Computed values

With r2SCAN+rVV10, we obtain for orthorhombic Mg4Se3S (Pmn21) an energy spacing of the two uppermost valence bands of 0.00 eV.
Calculations on Mn on Ga's site next to interstitial Be in wurtzite GaN (P63mc) with DFT-HSE06 yield a complex binding energy (positive means attraction) for EF at the VBM of -0.83 eV, a complex binding energy (positive means attraction) for EF at midgap of 1.33 eV, a complex binding energy (positive means attraction) for EF at the CBM of 1.33 eV and a complex binding energy (positive means attraction) for neutral defects of 2.93 eV.
With DFT-r2SCAN, we obtain for rhombohedral Fe3Ni2 (R-3m) a Fe 3d orbital occupancy per atom of 6.7, a Fe 3d-band center vs. EF (occupied states) of -2.89 eV, a Ni 3d orbital occupancy per atom of 8.8 and a Ni 3d-band center vs. EF (occupied states) of -2.36 eV.
Calculations on Sc3RuIn3Si2 (P-62m) with DFT-r2SCAN yield an intraband plasma frequency of 2.43 eV, a vF,rms of 3.78 ×10⁵ m/s, a product of resistivity and mean free path of 33.2 ×10⁻¹⁶ Ω m², an ωp,min of 2.31 eV, a maximum plasma frequency of 2.67 eV and a ρ0λ along the best axis of 26.0 ×10⁻¹⁶ Ω m².